Crystal, Symmetry, Functional, Remark, Result
spinel CdS₄Y₂, Fd3̄m, HSE06, -, volume of the conventional unit cell (56 atoms) 1422 Å³
L12 Pt₃Ti, Pm3̄m, EAM (force field), -, unit cell volume (Z = 1) 61.96 Å³
CuAg₂Ga₈ intermetallic, Immm, r2SCAN, -, unit cell volume (22 atoms) 391.4 Å³
ordered GaTe₀.₅Se₀.₅, P3̄m1, PBE+D3(BJ), -, unit-cell volume (8 atoms) 217.4 Å³; volume per atom 27.18 Å³
GeSi₅, P3m1, LDA, -, cell volume (6 atoms) 119.4 Å³
MoCo, Pm-3m, PBEsol, not the ground state, unit cell volume (2 atoms) 25.96 Å³
HfPd4Zn, F-43m, PET-OMat-S (machine-learned potential), -, cell volume 400.5 Å³; number of formula units Z 4
arsenous chloride, P2₁2₁2₁, r²SCAN+D4, -, volume of the conventional unit cell (Z = 4) 453.6 Å³